Computed values

At the r2SCAN level, Pu₂(CN₂)₃ (C2/m) shows an electron effective mass of 4.10 electron masses.
According to r2SCAN+rVV10, CsCe₂CuS₄ (Cmcm) has a volume of 26.2 Å³ per atom.
According to r2SCAN+rVV10 shifted to the HSE06 gap, ordered LiSr₀.₅Ca₀.₅Bi (P-3m1) has a refractive index at long wavelengths of 3.26, an electronic permittivity of 10.6, a refractive index at 589 nm of 4.23, a birefringence at long wavelengths of 0.190, a birefringence at 589 nm of 0.140 and an onset of direct absorption at 1 per μm of 1.27 eV.
According to r2SCAN, SrEuAmNbO₆ (P-1) has a magnetisation of 1.04 T.
According to r2SCAN+rVV10, Sr₆Te₅Se (C2/m) (T/K = 600) has a lattice thermal conductivity (a) of 3.0 W/(m K), a lattice thermal conductivity (b) of 2.8 W/(m K) and a lattice thermal conductivity (c) of 3.0 W/(m K).
According to r2SCAN, La₂CuSnS₅ (Cmc2₁) has a states at the Fermi level of 0.29 per eV per atom.
According to r2SCAN+SOC, negative charge carriers (e⁻) in Y₂O₂(CN₂) (P-3m1) has a highest power factor over relaxation time (300 K) of 7.2 ×10¹⁰ W/(m K² s), a highest power factor over relaxation time (600 K) of 21 ×10¹⁰ W/(m K² s) and a highest power factor over relaxation time (900 K) of 36 ×10¹⁰ W/(m K² s).
At the r2SCAN+rVV10 level, SrCaMgAsP (Cmc21) shows a shear modulus of 32.2 GPa, a Young's modulus of 79.0 GPa, a Poisson ratio of 0.23, a density of 3.34 g/cm³, a hydrostatic bulk modulus of 45.7 GPa and a universal anisotropy index of 0.77.
According to r2SCAN+rVV10, a-Al₀.₅Si₀.₅OxNy (N/(N+O) = 0.1) (remark: a learned potential made the glass) has a density of 2.75 g/cm³.
At the HSE06 level, NaNiZr2F11 (C2/m) shows a sizes of the largest moments within atomic spheres (Ni) of 1.78 μB.
According to r2SCAN, YCuAl₁₁ (C2/m) has a field gradient Vzz (Y) of 1.47 ×10²¹ V/m², a field gradient's asymmetry (Y) of 0.74, a field gradient Vzz (Cu) of -0.47 ×10²¹ V/m², a field gradient's asymmetry (Cu) of 0.11, a quadrupole coupling size (Cu) of 2.51 MHz and a highest NQR line (Cu) of 1.26 MHz.
At the PBEsol level, VCrIr3Mn3 (P-6m2) (-1% uniaxial strain along [11-20]) shows a lowest optical phonon at the zone centre (negative if imaginary) of 103.9 cm⁻¹.
At the HSE06 level, BaZrGeO₅ (C2/c) shows a computed least direct gap of 5.35 eV and a computed band gap with spin-orbit coupling of 5.34 eV.
According to r2SCAN+rVV10, ordered BaMg₀.₅Cd₀.₅Zn₂Au₂ (C2/m) (in the unit cell of Ba₂MgInAu₄Zn₄) has a density of states within about 0.4 eV of the Fermi level of 0.426 states/eV per atom.
According to r2SCAN, TaMoCu₃Ni₃ (P-6m2) (superlattice, 1/1 stacking) has a volume of 12.4 Å³ per atom.
At the r2SCAN+SOC level, Li₈Pb₃ (R-3m) (remark: The undoped crystal's own electrons and holes change the coefficient by 10 μV/K or more up to 10²⁰ per cm³ at 300 K, up to 10²¹ at 600 K and up to 10²¹ at 900 K, and the second set's often at heavier doping and lower temperature too. Those values hang on the overlap, and on giving electrons and holes the same relaxation time. r2SCAN can close a real gap. HSE06 gives these bands no gap) shows a undoped Seebeck coefficient with scattering by density of states (300 K) of 1 μV/K, a undoped Seebeck coefficient with scattering by density of states (600 K) of -2 μV/K and a undoped Seebeck coefficient with scattering by density of states (900 K) of -5 μV/K.